DFT results

Task: estimate the derived from the RPA on the spins' coupling (on r²SCAN+U's orbitals) result for Al2VO4 (P4122).
Answer: RPA energy of the ferromagnetic state relative to the most stable antiparallel order 241 meV per magnetic atom